Computed values

Calculations on Be$_2$HgMgTe$_4$ in P3m1 (lattice fixed to that of CdHgBe$_2$Te$_4$) with PBEsol yield a min. optical phonon freq. at Γ (imag. as negative) of 19.57 cm-1.

With r2SCAN, we obtain for CaO$_6$Sc$_2$Zr in R3 (P = 5 GPa) a min. optical phonon freq. at Γ (imag. as negative) of 184.8 cm-1, an average high-frequency dielectric constant of 4.190, a n$_∞$ (orientational average) of 2.047 and a double refraction (n$_e$ − n$_o$) of -0.071.

Calculations on C15 Cr$_2$Ti with r2SCAN yield a min. optical phonon freq. at Γ (imag. as negative) of 236.5 cm-1.

Calculations on PH2F3 in Cmcm (at 0.5 GPa) with rVV10 yield a min. optical phonon freq. at Γ (imag. as negative) of -35.35 cm-1.

Calculations on Cu$_2$HgSe$_2$SiTe$_2$ in C2 with PBEsol (remark: doubtful: differences from other cells or methods may come from unequal k-meshes, smearings or other settings) yield a min. optical phonon freq. at Γ (imag. as negative) of 34.68 cm-1.

With r2SCAN, we obtain for HgS$_2$Zn in Pna2$_1$ (ε$_{biax}$ = +1% in the (001) plane) a min. optical phonon freq. at Γ (imag. as negative) of 29.57 cm-1.

Calculations on CGaSc$_2$Y in P4/mmm with PBEsol yield a min. optical phonon freq. at Γ (imag. as negative) of 89.04 cm-1.

Calculations on NaO$_6$Pb$_2$Sc in R3 with r2SCAN yield a min. optical phonon freq. at Γ (imag. as negative) of 124.0 cm-1, an average high-frequency dielectric constant of 5.620 and a n$_∞$ (orientational average) of 2.371.

Calculations on PbSSeSn in P2/m (-0.5% [100] uniaxial strain) with PET-OMat-S (machine-learned potential) yield a min. optical phonon freq. at Γ (imag. as negative) of -65.55 cm-1.

With PET-OMat-S (machine-learned potential), we obtain for Ta4ZnPd5 in Cmmm a min. optical phonon freq. at Γ (imag. as negative) of 68.02 cm-1.

Calculations on MoS$_2$Se$_2$V in P3m1 (P = 3 GPa) with rVV10 yield a min. optical phonon freq. at Γ (imag. as negative) of 34.17 cm-1.

Calculations on ClHK$_2$O in P2$_1$/m (+2% [001] uniaxial strain) with r2SCAN yield a min. optical phonon freq. at Γ (imag. as negative) of 56.84 cm-1, an average high-frequency dielectric constant of 2.269 and a n$_∞$ (orientational average) of 1.506.

Calculations on B$_2$CdO$_6$Ti in R$\bar{3}$ with PBEsol yield a min. optical phonon freq. at Γ (imag. as negative) of 144.4 cm-1, an average high-frequency dielectric constant of 4.749, a n$_∞$ (orientational average) of 2.179 and a double refraction (n$_e$ − n$_o$) of -0.214.

With HSE06, we obtain for AuCa$_2$Si in Fm$\bar{3}$m a min. optical phonon freq. at Γ (imag. as negative) of 64.81 cm-1.

With SevenNet-l3i5 (machine-learned potential), we obtain for Al$_3$As$_3$GaSb in Cm (ε$_{biax}$ = -1% in the (100) plane) a min. optical phonon freq. at Γ (imag. as negative) of 59.85 cm-1.

With SevenNet-l3i5 (machine-learned potential), we obtain for Ba$_2$O$_6$PbPt$_2$Sr in Cm a min. optical phonon freq. at Γ (imag. as negative) of -36.82 cm-1.

With r2SCAN, we obtain for CdPb$_3$S$_2$Se$_2$ in R$\bar{3}$m a min. optical phonon freq. at Γ (imag. as negative) of 37.70 cm-1.

With r2SCAN, we obtain for HfNZr$_2$ in C2 (uniaxial [100] strain of +1%, laterally clamped) a min. optical phonon freq. at Γ (imag. as negative) of 91.17 cm-1.

With PET-OMat-S (machine-learned potential), we obtain for MnAl2 in P4/mmm a min. optical phonon freq. at Γ (imag. as negative) of 202.6 cm-1.

With HSE06, we obtain for Ge$_4$Ru$_3$W in R3 a min. optical phonon freq. at Γ (imag. as negative) of 98.93 cm-1.

Calculations on Ge$_2$N$_2$O in I4/mmm with PBEsol yield a min. optical phonon freq. at Γ (imag. as negative) of 85.15 cm-1.

Calculations on VB$_2$ (vanadium diboride) in R$\bar{3}$m (lattice fixed to that of WB$_2$) with PBEsol yield a min. optical phonon freq. at Γ (imag. as negative) of 244.5 cm-1.

With HSE06, we obtain for La$_2$P$_2$PdPt in P$\bar{6}$m2 a min. optical phonon freq. at Γ (imag. as negative) of 71.20 cm-1.

Calculations on In2Si2O7 in C2/m (-2.4% uniaxial strain along [010]) with PBEsol yield a min. optical phonon freq. at Γ (imag. as negative) of 106.9 cm-1, an average high-frequency dielectric constant of 3.514 and a n$_∞$ (orientational average) of 1.875.

Calculations on GaHfZnZr in I$\bar{4}$m2 with PBEsol yield a min. optical phonon freq. at Γ (imag. as negative) of 138.9 cm-1.

With PBEsol, we obtain for BeCd$_5$S$_5$Te in P3m1 a min. optical phonon freq. at Γ (imag. as negative) of 18.00 cm-1.

With PBEsol, we obtain for Ca$_3$N$_6$W$_2$ in I4/mmm (-3.6% biaxial strain parallel to (001), zero out-of-plane strain) a min. optical phonon freq. at Γ (imag. as negative) of 74.72 cm-1.

With r2SCAN, we obtain for NbIr in P4/mmm (-1.5% uniaxial strain along [100], other dimensions held) a min. optical phonon freq. at Γ (imag. as negative) of 152.1 cm-1.

With PBEsol, we obtain for O$_2$RbSc in P6$_3$/mmc (+2% [1$\bar{1}$00] uniaxial strain) a min. optical phonon freq. at Γ (imag. as negative) of 69.36 cm-1, an average high-frequency dielectric constant of 4.123 and a n$_∞$ (orientational average) of 2.031.

Calculations on Mg3AgCu2 in P4/mmm with PET-OMAD-S (machine-learned potential) yield a min. optical phonon freq. at Γ (imag. as negative) of 90.49 cm-1.

Calculations on As$_2$EuMg$_2$ in P$\bar{3}$m1 with CHGNet 0.3.0 (machine-learned potential) yield a min. optical phonon freq. at Γ (imag. as negative) of 71.30 cm-1.

With PET-OMat-S (machine-learned potential), we obtain for Ge$_4$La$_4$SiSn in P4/m a min. optical phonon freq. at Γ (imag. as negative) of -61.75 cm-1.